HSE06+D3 predicts that MgAl2GeO6 (space group P-3m1) has a unit-cell volume (10 atoms) of 105.3 Å³ and a volume per atom of 10.53 Å³.
PBE gives hexagonal RuCo₂PdGe₂ (space group P-6m2) a unit-cell volume of 81.16 Å³ and a number of atoms in the cell of 6.
BEEF-vdW gives hexagonal Ir₃PtGe₂ (space group P-6m2) a unit-cell volume of 90.49 Å³ and a number of formula units Z of 1.
r²SCAN gives orthorhombic Hf₄CN₃ (space group Cmmm) a unit-cell volume (16 atoms) of 187.6 Å³.
LDA gives rhombohedral Nb₅Ta₂ (space group R-3m) a unit-cell volume (hexagonal axes, 21 atoms) of 358.6 Å³.
PBE predicts that orthorhombic ordered NiGe₀.₅Si₀.₅ (space group Pmc2₁) has a unit-cell volume of 103.9 Å³ and a number of atoms in the cell of 8.
HSE06 gives monoclinic BaSiTe₃ (space group C2/m) a unit-cell volume (Z = 4) of 732.1 Å³.
r²SCAN+rVV10 predicts that monoclinic Al₂CaO₄ (space group P2₁) has a unit-cell volume (Z = 4) of 352.8 Å³.
LDA gives orthorhombic BiSc₂Y₂Te₃ (space group Cmmm) a unit-cell volume of 420.1 Å³ and a number of formula units Z of 2.
HISS predicts that rhombohedral TlSbTe₂ (space group R3m) has a unit-cell volume (hexagonal axes) of 409.6 Å³ and a number of atoms in the cell of 12.
r²SCAN+rVV10 predicts that cubic CaLiSb (space group F-43m) has a unit-cell volume (Z = 4) of 354.5 Å³ and a volume per atom of 29.54 Å³.
PBEsol gives monoclinic BiLaLi₂Te₄ (space group P2/m) a unit-cell volume (8 atoms) of 235.0 Å³.
SevenNet-0 (machine-learned potential) predicts that orthorhombic PbSnGe₄Si₁₀ (space group Amm2) has a unit-cell volume (32 atoms) of 736.1 Å³.
PBEsol gives orthorhombic GaZn₂Ti₂Zr₂Si (space group C222) a unit-cell volume (16 atoms) of 259.1 Å³.
r²SCAN+rVV10 predicts that orthorhombic UO₂Br (space group Cmcm) has a unit-cell volume (Z = 4) of 331.8 Å³.
PBEsol gives CsBr2 (space group C2/m) a unit-cell volume of 535.0 Å³ and a number of atoms in the cell of 12.
PET-OMAD-S (machine-learned potential) gives B19 PtMo a unit-cell volume (4 atoms) of 59.43 Å³ and a volume per atom of 14.86 Å³.
r²SCAN predicts that orthorhombic OsLa₃ (space group Pnma) has a unit-cell volume (Z = 4) of 501.8 Å³.
PBE0 predicts that chalcopyrite AgGaSe2 (space group I-42d) has a unit-cell volume of 401.1 Å³ and a number of atoms in the cell of 16.
rev-vdW-DF2 predicts that yellow InI₃ has a unit-cell volume of 695.7 Å³ and a number of formula units Z of 4.
PBE gives beta-Lu₂Si₂O₇ a unit-cell volume (22 atoms) of 279.0 Å³.
r²SCAN predicts that tetragonal Ni₇HfP₂ (space group I4/mmm) has a unit-cell volume (20 atoms) of 241.6 Å³.
PBE gives monoclinic Ir₃PdGe₄ (space group Pm) a unit-cell volume of 129.0 Å³, a number of atoms in the cell of 8 and a volume per atom of 16.13 Å³.
MACE-MPA-0 (machine-learned potential) gives rhombohedral Pd₂CoIrSc₄ (space group R-3m) a unit-cell volume (hexagonal axes, 24 atoms) of 407.8 Å³.